{"compound": "Ca2AgReO6", "space_group": "P2_1/c", "system": "temperature: 300", "method": "Boltzmann equation in PET-MAD, on a structure that the potential relaxed and DFT didn't", "wave-like tunneling fraction of κL at 300 K from the Boltzmann transport equation with a machine learning potential [%]": 31, "fractional four-phonon scattering rate Γ4/Γ_tot of heat-carrying phonons at 300 K from the Boltzmann transport equation (BTE) using an ML interatomic potential [%]": 11, "phonon MFP at 50% of cumulative κL at 300 K from the Boltzmann transport equation with an MLIP [nm]": 4.7}
{"compound": "TaMoN", "space_group": "P4/nmm", "method": "DFT (PBEsol)", "single-crystal elastic constant C33 [GPa]": 561.0, "single-crystal elastic constant C44 [GPa]": 147.6, "Poisson's ratio (Hill)": 0.265, "longitudinal sound speed in the polycrystalline material [km/s]": 6.582, "vt (polycrystal) [km/s]": 3.723, "Debye temperature from elastic constants [K]": 536.0}